Calculated properties

## thulium contact on In2AsP(110)
r2SCAN with HSE06 band edges results
remark: this method failed a lab check: a barrier's change between two contacts on one III–V crystal; this method failed a lab check: a barrier's change between two nitrides or other such compounds on Si or Ge; 4f levels left out
electron barrier: -0.30 eV
hole barrier: 1.05 eV

## P63/mmc Dy(10-10) on C2/c YNbO4(010)
r2SCAN+rVV10 with HSE06 band edges results
remark: this method failed a lab check: a barrier's change between two metals on one substrate; 4f levels left out
electron barrier: 0.52 eV
hole barrier: 4.66 eV

## S in place of Si at the interface of CoSi2(111) on Si(111), type A, 1.95×10¹⁴ per cm²
DFT-r2SCAN results
remark: a nearly equal site gives another shift; a lone dopant may differ; an idealized interface; this method failed its lab check
electron barrier: 0.39 eV
hole barrier: 0.38 eV

## ScPd on H-terminated diamond(111)
r2SCAN with HSE06 band edges results
remark: this method failed its lab check
electron barrier: 4.30 eV
hole barrier: 1.00 eV

## trigonal CaMg2As2(10-11) covered by orthorhombic iron carbide (110)
r2SCAN+rVV10 with HSE06 band edges results
remark: this method failed a lab check: a barrier's change between two metals on one substrate
electron barrier: 0.794 eV
hole barrier: 1.05 eV

## a-Al0.8Hf0.2O0.97N0.42–4H-SiC interface
r2SCAN with hybrid band edges results
remark: a learned potential made the glass; this method failed a lab check: barrier for electrons
electron barrier: 0.880 eV

## tetragonal barium peroxide (001) covered by hexagonal chromium aluminum carbide (0001)
r2SCAN+rVV10 with HSE06 band edges results
remark: this method failed a lab check: a barrier's change between two metals on one substrate
electron barrier: 3.12 eV
hole barrier: 0.734 eV

## Au3Zn on Si(110)
r2SCAN with HSE06 band edges results
remark: this method failed its lab check
electron barrier: 0.68 eV
hole barrier: 0.44 eV

## P-3m1 NiTe2(0001) on Fd-3m Si(111)
r2SCAN+rVV10 with HSE06 band edges results
remark: this method failed a lab check: a barrier's change between two metals on one substrate
electron barrier: 0.14 eV
hole barrier: 0.97 eV

## Y5Si3 contact on 6H-SiC(0001)
r2SCAN with HSE06 band edges results
remark: this method failed its lab check
electron barrier: 0.85 eV
hole barrier: 2.06 eV

## I4/mmm TiAl3(112) on R-3c RhF3(01-12)
r2SCAN+rVV10 with HSE06 band edges results
remark: this method failed a lab check: a barrier's change between two metals on one substrate
electron barrier: 1.24 eV
hole barrier: 1.97 eV

## tetragonal niobium dioxide (100) covered by tetragonal indium(101)
r2SCAN+rVV10 with HSE06 band edges results
remark: this method failed a lab check: a barrier's change between two metals on one substrate
electron barrier: 0.41 eV
hole barrier: 1.11 eV

## cubic hafnium oxide (111) covered by tetragonal niobium arsenide (101)
r2SCAN+rVV10 with HSE06 band edges results
remark: this method failed a lab check: a barrier's change between two metals on one substrate
electron barrier: 1.73 eV
hole barrier: 3.70 eV

## RuZn3 on GaN(000-1)
r2SCAN with HSE06 band edges results
remark: this method failed its lab check
electron barrier: 1.78 eV
hole barrier: 1.38 eV

## orthorhombic Ca3GeO(100) covered by tetragonal Zr9S2(110)
r2SCAN+rVV10 with HSE06 band edges results
remark: this method failed a lab check: a barrier's change between two metals on one substrate
electron barrier: 0.590 eV
hole barrier: 0.0201 eV

## nickel ditelluride/monolayer gallium telluride contact
r2SCAN+rVV10 with HSE06 band edges results
remark: this method failed a lab check: a barrier's change between two contacts, against spectra
electron barrier: 0.898 eV
hole barrier: 1.225 eV

## P6/mmm BaAg5(11-21) on R-3 ZnPdF6(01-12)
r2SCAN+rVV10 with HSE06 band edges results
remark: this method failed a lab check: a barrier's change between two metals on one substrate
electron barrier: 0.53 eV
hole barrier: 3.37 eV

## SrSi on Si(111), with segregated P
r2SCAN with HSE06 band edges results
remark: this method failed its lab check
electron barrier: 0.56 eV
hole barrier: 0.56 eV

## CuPd(110) on YVO4(110) (zircon structure)
r2SCAN+rVV10 with HSE06 band edges results
electron barrier: 0.48 eV

## a-La0.9Al0.1O1.5–3C-SiC interface
r2SCAN with hybrid band edges results
remark: a learned potential made the glass; this method failed its lab check
electron barrier: 2.943 eV
hole barrier: 0.115 eV

## HfGe contact on zinc telluride (110)
r2SCAN with HSE06 band edges results
remark: this method failed its lab check
electron barrier: 0.93 eV
hole barrier: 1.02 eV

## HfNi2Ga contact on aluminum nitride (0001)
r2SCAN with HSE06 band edges results
remark: this method failed its lab check
electron barrier: 2.50 eV
hole barrier: 3.11 eV

## tetragonal zinc aluminum telluride (100) covered by tetragonal tungsten disilicide (001)
r2SCAN+rVV10 with HSE06 band edges results
remark: this method failed a lab check: a barrier's change between two metals on one substrate
electron barrier: 1.03 eV
hole barrier: 1.17 eV

## P63/mmc Ti(10-11) on R-3m MgB9N(0001)
r2SCAN+rVV10 with HSE06 band edges results
remark: this method failed a lab check: a barrier's change between two metals on one substrate
electron barrier: 0.84 eV
hole barrier: 1.52 eV

## cubic boron arsenide (110) covered by cubic scandium trialuminide (110)
r2SCAN+rVV10 with HSE06 band edges results
remark: this method failed a lab check: a barrier's change between two metals on one substrate
electron barrier: 1.36 eV
hole barrier: 0.39 eV

## a-La0.8Ta0.2O1.7–gallium nitride interface
r2SCAN with hybrid band edges results
remark: a learned potential made the glass; this method failed a lab check: barrier for electrons
electron barrier: 1.80 eV

## cubic zinc selenide (110) covered by tetragonal diplatinum silicide (112)
r2SCAN+rVV10 with HSE06 band edges results
remark: this method failed a lab check: a barrier's change between two metals on one substrate
electron barrier: 1.00 eV
hole barrier: 1.35 eV

## P6/mmm ZrB2(0001) on Fm-3m CeO2(111)
r2SCAN+rVV10 with HSE06 band edges results
remark: this method failed a lab check: a barrier's change between two metals on one substrate
electron barrier: 0.71 eV
hole barrier: 2.77 eV

## rhenium diboride contact on 4H-SiC(0001)
r2SCAN with HSE06 band edges results
remark: this method failed its lab check
electron barrier: 0.44 eV
hole barrier: 2.70 eV

## nickel monosilicide contact on silicon(110), with Ca segregated at the interface
r2SCAN with HSE06 band edges results
remark: this method failed its lab check
electron barrier: 0.36 eV
hole barrier: 0.75 eV

## pentamolybdenum trisilicide contact on silicon(111), with Ge segregated at the interface
r2SCAN with HSE06 band edges results
remark: this method failed its lab check
electron barrier: 0.59 eV
hole barrier: 0.53 eV

## cubic cadmium sulfide (100) covered by orthorhombic cobalt digermanide (110)
r2SCAN+rVV10 with HSE06 band edges results
remark: this method failed a lab check: a barrier's change between two metals on one substrate
electron barrier: 0.55 eV
hole barrier: 1.56 eV